When Pr5Si3N9 [Cmce] is calculated with HSE06 (remark: 4f levels left out), the calculated bandgap energy is 2.7 eV.
When AlInGa2As3Sb [Amm2, No. 38] (ε_biax = +3% in the (001) plane) is calculated with HISS+SOC, the calculated lowest direct bandgap is 0.511 eV, the strain energy per atom is 15.49 meV/atom and the mean in-plane stress (negative in compression) is 3.174 GPa.
We ran r2SCAN on Hf2SnN [R3m, No. 160] and found that its average interband contribution to Im(ε) in the 800–2500 nm range is 33.
We ran r2SCAN on Ti4CrAl3 [P4/mmm, No. 123] and found that its plasma energy is 2.98 eV, its √⟨v_F²⟩ is 2.95 ×10⁵ m/s, its bulk resistivity × electron mean free path is 17.8 ×10⁻¹⁶ Ω m², its ħω_p,min is 1.20 eV, its largest principal plasma frequency is 3.55 eV and its product of resistivity and electron mean free path along the most favourable axis is 12.7 ×10⁻¹⁶ Ω m².
We ran HSE06+D3 on Ba2YBiO6 [Fm-3m, No. 225] and found that its calculated smallest valence-to-conduction band separation at the same k-point is 4.34 eV, its ρ is 7.23 g/cc and its decomposition energy (negative if stable) is 9 meV/atom.
We ran r2SCAN on MgZrPd2Cu2Al2 [P-4m2, No. 115] and found that its spectral reflectance R(λ) at 450 nm is 43 %, its spectral reflectance R(λ) at 550 nm is 48 %, its spectral reflectance R(λ) at 633 nm is 55 % and its spectral reflectance R(λ) at 650 nm is 55 %.
We ran r²SCAN with HSE06 band edges on O vacancy in Li4TaNb3O12 [R3] (site 9b at 0.01 0.38 0.47) (remark: further charges may be stable) and found that its number of unpaired electrons in the +2 charge state is 0.00, its number of unpaired electrons in the +1 charge state is 1 and its number of unpaired electrons in the 0 charge state is 0.00.
When Sr2Pt3Ga4Al [P-4m2, No. 115] is calculated with r2SCAN, the ΔEf is -0.8 eV per atom.
We ran r2SCAN on Y2ScCu3Ga4 [P-4m2, No. 115] and found that its per-atom electron population of the occupied Ga(4s) states is 1.2, its gallium 4s band centre (filled states only, Fermi level at zero) is -6.47 eV, its per-atom electron population of the occupied Ga(4p) states is 2.6 and its gallium 4p band centre (filled states only, Fermi level at zero) is -2.49 eV.
When Ca2SnS3 [Immm] is calculated with r2SCAN, the NN Ca–S separation is 2.84 Å and the NN Sn–S separation is 2.87 Å.
We ran r²SCAN+rVV10 on Rb3InPu3S8 [R-3m] and found that its transport spin polarisation is 100 %.
When Tl2InVCl6 [P-1, No. 2] is calculated with r²SCAN+U+rVV10, the conduction-band density-of-states effective mass is 4.3 m₀, the 300 K effective density of conduction-band states NC is 2.2e+20 per cm³, the energy separation to the next conduction band of the same spin is 1.20 eV, the effective mass (holes) is 3.5 m₀, the hole density-of-states effective mass is 6.2 m₀ and the effective valence band density of states (300 K) is 3.8e+20 per cm³.
When Sc2HfRh9 [P4/mmm, No. 123] is calculated with r2SCAN, the plasma energy is 5.49 eV, the √⟨v_F²⟩ is 4.40 ×10⁵ m/s, the bulk resistivity × electron mean free path is 8.00 ×10⁻¹⁶ Ω m², the ħω_p,min is 5.22 eV, the largest principal plasma frequency is 5.63 eV and the product of resistivity and electron mean free path along the most favourable axis is 7.62 ×10⁻¹⁶ Ω m².
We ran r2SCAN on Cs2CrF4 [I4/mmm, No. 139] (remark: not the ground state) and found that its mean atomic volume is 20 A^3/atom.
When BiInTeO6 [P-31c, No. 163] is calculated with r2SCAN, the ω_max is 689 cm^-1, the average phonon wavenumber is 342 cm^-1, the Debye temperature ΘD based on the mean phonon frequency ⟨ω⟩ is 657 K, the widest phononic band gap is 14 cm^-1, the energy of zero-point lattice vibrations is 63.7 meV/atom and the isochoric specific heat capacity (298 K) is 0.317 kJ/(kg K).
We ran r2SCAN on the InAlP2 (110)–NiSi2 interface and found that its interfacial energy is 0.81 J/m².